- BiGaTeO6 (P312, no. 149), interstitial H, at the defect's most favorable μ limit: r2SCAN with HSE06 band edges formation energy with Fermi level in mid gap 0.68 eV
- scandium oxysulfide (P6_3/mmc, no. 194), native Sc interstitial, at the defect's most favorable μ limit: r2SCAN with HSE06 band edges (remark: further charges may be stable) formation energy with Fermi level in mid gap 3.63 eV
- silver zinc phosphate (P2_1, no. 4), F at the O position, 2a site (0.33, 0.47, 0.16), in equilibrium with the host's decomposition products: r2SCAN with HSE06 band edges formation energy with Fermi level in mid gap 1.44 eV
- Mg2P2Se6 (R-3, no. 148), interstitial H, at the defect's most favorable μ limit: r2SCAN+rVV10 with HSE06 band edges formation energy with Fermi level in mid gap 1.57 eV
- monosodium phosphoramidate (P6_3, no. 173), native N interstitial, at the chemical potentials of the host's decomposition phases: r2SCAN with HSE06 band edges formation energy with Fermi level in mid gap 3.86 eV
- Ag2CdGeS4 (Pmn2_1, no. 31), S vacancy, Wyckoff position 4b at (0.23, 0.83, 0.88), most favourable chemical potential limit for the defect: r2SCAN with HSE06 band edges (remark: further charges may be stable) formation energy with Fermi level in mid gap 1.59 eV
- Ag4CdSi2S7 (Cc, no. 9), interstitial H, at the defect's most favorable μ limit: r2SCAN with HSE06 band edges formation energy with Fermi level in mid gap 1.49 eV
- CsKZrS3 (C2/c, no. 15), Ba at the Cs position, at the defect's most favorable μ limit: r2SCAN+rVV10 with HSE06 band edges (remark: further charges may be stable) formation energy with Fermi level in mid gap -0.05 eV
- ordered Ba1.5Sr0.5ZnWO6 (R3m, no. 160), O vacancy, Wyckoff position 9b at (0.17, 0.83, 0.08), most favourable chemical potential limit for the defect: r2SCAN with HSE06 band edges (remark: further charges may be stable) formation energy with Fermi level in mid gap -0.38 eV
- Zn7P10 (Fdd2, no. 43), Se at the P position, Wyckoff position 16b at (0.08, 0.25, 0.21), most favourable chemical potential limit for the defect: r2SCAN with HSE06 band edges (remark: further charges may be stable) formation energy with Fermi level in mid gap 0.24 eV
- YScSe3 (C2/m, no. 12), Y vacancy, at the defect's most favorable μ limit: r2SCAN+rVV10 with HSE06 band edges (remark: further charges may be stable) formation energy with Fermi level in mid gap 1.96 eV
- Ba2ZnF6 (I4/mmm, no. 139), Er at the Ba position, at the defect's most favorable μ limit: r2SCAN with HSE06 band edges formation energy with Fermi level in mid gap -0.31 eV
- rubidium tetrabromoaurate (P2_1/c, no. 14), native Au interstitial, at the chemical potentials of the host's decomposition phases: r2SCAN+rVV10 with HSE06 band edges (remark: further charges may be stable) formation energy with Fermi level in mid gap 0.83 eV
- Ta2Ni3S8 (Pbam), S vacancy, site 4h at 0.08 0.36 0.5, in the growth that favours it most: r2SCAN with HSE06 band edges (remark: further charges may be stable) formation energy with Fermi level in mid gap 1.31 eV
- Hf2RuPdBi2 (I-42d, no. 122), Ru vacancy, at the defect's most favorable μ limit: r2SCAN with HSE06 band edges formation energy with Fermi level in mid gap 0.82 eV
- Sr2YAlTe5 (Cmc2_1, no. 36), Al vacancy, at the defect's most favorable μ limit: r2SCAN+rVV10 with HSE06 band edges formation energy with Fermi level in mid gap 1.07 eV
- Sb2TeSe2 (R3m), F on Se's site, site 3a at 0 0 0.83, in the growth that favours it most: r2SCAN+rVV10 with HSE06 band edges formation energy with Fermi level in mid gap 1.00 eV
- ordered Mg0.25Hg0.75Te (P-43m, no. 215), La at the Hg position, at the defect's most favorable μ limit: r2SCAN+rVV10 with HSE06 band edges formation energy with Fermi level in mid gap 1.17 eV
- ordered Cd0.25Zn0.75Se (Amm2, no. 38), Cr at the Zn position, lattice site 4e (0.5, 0.25, 0.25), growth environment where the defect forms most readily: r2SCAN+rVV10 with HSE06 band edges formation energy with Fermi level in mid gap 0.80 eV
- BaRh2Si9 (C2/c, no. 15), Si vacancy, lattice site 4e (0, 0.75, 0.25), growth environment where the defect forms most readily: r2SCAN with HSE06 band edges formation energy with Fermi level in mid gap 1.09 eV
- yttrium scandate (P6_3cm, no. 185), Mg at the Y position, Wyckoff position 4b at (1/3, 2/3, 0.04), growth conditions that minimize the defect formation energy: r2SCAN with HSE06 band edges (remark: further charges may be stable) formation energy with Fermi level in mid gap 1.22 eV
- CsTmZnTe3 (Cmcm, no. 63), Tm on the Cs site, at the defect's most favorable μ limit: r2SCAN+rVV10 with HSE06 band edges (remark: further charges may be stable) formation energy with Fermi level in mid gap 2.34 eV
- GaAl2N3 (Cc), O on N's site, site 4a at 0.37 0.41 0.12, in the growth that favours it most: r2SCAN with HSE06 band edges (remark: further charges may be stable) formation energy with Fermi level in mid gap 0.26 eV
- BaThBr6 (Pmma, no. 51), K at the Ba position, at the defect's most favorable μ limit: r2SCAN+rVV10 with HSE06 band edges (remark: further charges may be stable) formation energy with Fermi level in mid gap 0.13 eV
- Sr9Cu2Zn4O14 (C2/m, no. 12), Zn on the Sr site, Wyckoff position 4i (0.19, 0, 0.73), at the chemical potential limit that most favours the defect: r2SCAN with HSE06 band edges formation energy with Fermi level in mid gap 1.19 eV
- monoclinic zirconia (P2_1/c, no. 14), interstitial Li, at the defect's most favorable μ limit: r2SCAN with HSE06 band edges (remark: further charges may be stable) formation energy with Fermi level in mid gap -0.67 eV
- YTa3O9 (P2_1/m, no. 11), Y vacancy, at the defect's most favorable μ limit: r2SCAN with HSE06 band edges (remark: By its imaginary polar vibration the perfect crystal would distort at 0 K, and these numbers are for the undistorted form) formation energy with Fermi level in mid gap 1.48 eV
- Ca5P8 (C2/m, no. 12), N at the P position, Wyckoff position 4i (0.28, 0, 0.74), at the chemical potential limit that most favours the defect: r2SCAN with HSE06 band edges formation energy with Fermi level in mid gap 0.94 eV
- SrMgSbF (P4/nmm, no. 129), Sr vacancy, at the defect's most favorable μ limit: r2SCAN with HSE06 band edges formation energy with Fermi level in mid gap 1.66 eV
- Cu2MgSiS4 (I-42m, no. 121), Mg on the Si site, at the defect's most favorable μ limit: r2SCAN with HSE06 band edges (remark: further charges may be stable) formation energy with Fermi level in mid gap 1.24 eV
- Ag2GaAlTe4 (I-4), F on Te's site, in the growth that favours it most: r2SCAN+rVV10 with HSE06 band edges formation energy with Fermi level in mid gap 2.30 eV
- Al6Ge5 (R-3c), Ga on Ge's site, site 18e at 0.35 0 0.25, in the growth that favours it most: r2SCAN with HSE06 band edges formation energy with Fermi level in mid gap 0.22 eV